{"formula": "Ti(0001) on CuAu3(111)", "xc": "r²SCAN+rVV10", "ideal work of separation (W_sep) [J/m^2]": 4.35, "shortest interfacial contact distance [Å]": 2.76, "work function difference (Ti minus CuAu3) [eV]": -0.303}
{"formula": "α-quartz silica", "case": "phosphorus–vacancy complex (P_{Si}–V_{O})", "xc": "HSE06", "charge-state transition level (1+/0) referenced to the VBM [eV]": 5.51, "charge-state transition level (1+/0) under the CBM [eV]": 2.27}
{"formula": "KHgSbSe3", "sg": "P21/m", "xc": "r²SCAN+rVV10", "closest Sb–Se contact distance [Å]": 2.59, "closest Hg–Se contact distance [Å]": 2.67, "closest K–Se contact distance [Å]": 3.32}
{"formula": "β-(Al0.375Ga0.625)2O3/β-AlGaO3 heterostructure grown on β-(Al0.375Ga0.625)2O3(−201)", "xc": "a dielectric-dependent hybrid with spin–orbit coupling", "CBO (β-AlGaO3 relative to β-(Al0.375Ga0.625)2O3) [eV]": 0.262, "theoretical band gap of β-(Al0.375Ga0.625)2O3 [eV]": 5.946, "theoretical band gap of β-AlGaO3 [eV]": 6.275}
{"formula": "LaCo2Sb2", "sg": "P4/nmm", "case": "121Sb Mössbauer spectrum", "xc": "r2SCAN", "site-averaged isomer shift δIS (rel. to InSb) [mm/s]": 1.83}
{"formula": "magnesium hexafluorosilicate", "sg": "#225", "xc": "optB88-vdW", "cell volume per atom [Å³/atom]": 13}
{"formula": "Ni-Au-Al compound Ni5AuAl4", "sg": "#123", "xc": "r2SCAN", "remark": "metallic, and in good metals electrons carry most of the heat", "bulk-to-shear modulus ratio": 2.60, "P-wave velocity VP [km/s]": 5.76, "transverse sound velocity [km/s]": 2.90, "Debye velocity [km/s]": 3.26, "Debye temperature [K]": 422, "amorphous limit of the lattice thermal conductivity [W/m·K]": 1.2}
{"formula": "KNaFeSi4O10", "sg": "P-1", "xc": "r²SCAN+U", "remark": "without LO-TO splitting", "highest-frequency Γ mode without LO–TO splitting [cm⁻¹]": 1140}